CuMg14NiO16 [Pmmm]
functional: r²SCAN+U
closest Cu–O contact distance: 2.03 Å
closest Ni–O contact distance: 2.04 Å
closest Mg–O contact distance: 2.06 Å

RbTl3Ce2Se6 [C2/m]
functional: r²SCAN+rVV10
energy above hull (E_hull): 64 meV atom⁻¹
cohesive energy: 4.00 eV/atom
calculated density: 6.42 g/cm3
E_form (SOC): -1.240 eV/atom

Au4Cu9Ba [I4/mcm, no. 140]
functional: r²SCAN
computed band-gap energy: 0.00 eV

AgAuSr [P-6m2, no. 187], (11-20) face, 4.7 Å film
functional: r²SCAN
average DOS within approximately ±0.2 eV of the Fermi level: 0.464 states/eV per atom

SnPt2Ba [Pmmn, no. 59]
functional: r²SCAN
lightness in the CIE L*a*b* color space: 79
colour parameter a*: -2
color parameter b*: 16
C* (CIELAB color): 16

Si4GeSn3 [P2, no. 3], -1.2% uniaxial strain along [001]
functional: HSE06
computed band-gap energy: 0.28 eV

Tl4LiNa3Br8 [R-3m, no. 166]
functional: r²SCAN+rVV10
Tl 6s orbital occupancy per atom: 1.9
normalized first moment of the occupied Tl 6s projected density of states about the VBM: -3.82 eV
Tl 6p orbital occupancy per atom: 0.8
Br 4p orbital occupancy per atom: 5.5
normalized first moment of the occupied Br 4p projected density of states about the VBM: -1.92 eV

Ga2Sc3Y2N7 [I4mm, no. 107]
functional: HSE06
remark: doubtful: it includes the strain energy of another functional's geometry
formation energy per atom: -1.36 eV/atom

Ta2MnF12 [P-1, no. 2]
functional: r²SCAN+U+rVV10
single-crystal elastic constant C45: 0.1 GPa
single-crystal elastic constant C46: 0.2 GPa
single-crystal elastic constant C56: -4.8 GPa

MoMgN2 [P63/mmc, no. 194]
functional: PBEsol
hole effective mass m_h* harmonically averaged over directions: 0.412 m₀

BaWO3(SeO3) [P21/c]
functional: r²SCAN
shear modulus μ: 29.7 GPa
elastic modulus (E): 76.3 GPa
Poisson's ratio ν: 0.29
calculated density: 6.14 g/cm3
bulk modulus −V(∂P/∂V): 57.8 GPa
universal anisotropy factor A_U: 0.47

IrNbS4 [Pmn21, no. 31]
functional: r²SCAN+rVV10
vibrational free energy at 50 K: 47 meV atom⁻¹
vibrational free energy at 100 K: 45 meV atom⁻¹
vibrational free energy at 200 K: 33 meV atom⁻¹
vibrational free energy at 298 K: 13 meV atom⁻¹
vibrational free energy at 600 K: -92 meV atom⁻¹
vibrational free energy at 1000 K: -288 meV atom⁻¹

Ba2ZnGa3Sn4 [P-4m2]
functional: r²SCAN
remark: metallic, and in good metals electrons carry most of the heat
Pugh's ductility index (B/G): 2.04
speed of sound (longitudinal): 3.53 km s⁻¹
sound velocity v_T (shear mode): 1.92 km s⁻¹
average sound speed v_avg: 2.14 km s⁻¹
Debye temperature θ_D: 213 K
κ_L,min: 0.46 W m⁻¹ K⁻¹

ThAg2Rb2Se4 [C2/m, no. 12]
functional: r²SCAN+rVV10
conduction-band effective mass along b: 0.51 m₀
m_e* (13° from [001]): 0.62 m₀
effective mass of conduction electrons along a direction inclined 13° to the reciprocal lattice vector a*: 2.0 m₀

Ni3IrY2As4 [P-4m2, no. 115]
functional: r²SCAN
unit-cell edge length a: 4.168 Å
lattice parameter c: 9.420 Å

CsRbSn2Cl6 [C2/c]
functional: r²SCAN+rVV10
mean Cs Bader volume: 38.6 Å³
mean Rb Bader volume: 28.8 Å³
mean Sn Bader volume: 28.7 Å³
mean Cl Bader volume: 35.5 Å³

SnInBa2Te5 [Cmc21, no. 36]
functional: r²SCAN+rVV10
mean atomic volume: 36.1 Å^3/atom

C8H8HoNO9 [P-1, no. 2]
functional: r²SCAN+rVV10
remark: 4f levels left out
energy above hull (E_hull): 131 meV atom⁻¹
calculated density: 2.73 g/cm3

HfNiAl3 [Pnma]
functional: r²SCAN
imaginary part of the dielectric constant due to interband transitions at 3 eV: 19
imaginary part of the dielectric constant due to interband transitions at 5 eV: 11

NiCaAs [P63/mmc, no. 194]
functional: r²SCAN
principal component of the electric field gradient at the calcium site: -0.98 ×10²¹ V/m²
Ca-site field-gradient asymmetry parameter: 0.00
Ca quadrupolar coupling constant C_Q (absolute value): 0.971 MHz
Ca NQR frequency ν_NQR (highest line): 0.208 MHz
principal component of the electric field gradient at the arsenic site: 1.02 ×10²¹ V/m²
As-site field-gradient asymmetry parameter: 0.00

AlScO3 perovskite [Pnma, no. 62], (100) face, 10.4 Å film
functional: HISS
surface EA: 2.45 eV

ZnSiN2 [I-42d, no. 122]
functional: r²SCAN
lowest optical-branch frequency at the BZ center (negative for an imaginary mode): 185.1 1/cm
mean electronic dielectric constant ε_∞: 4.851
orientationally averaged refractive index in the long-wavelength limit: 2.203
extraordinary minus ordinary refractive index: -0.032
expt.: ZnSiN2 (Pna21): refractive index 2.205 (film, at 676.4 nm, along c, TE max guided mode, assumed to be n_z)

WLu2O6 [P2/c, no. 13]
functional: r²SCAN
single-crystal elastic constant C46: -6.1 GPa

LuCr2Si2 [I4/mmm]
functional: r²SCAN
B_0: 105 GPa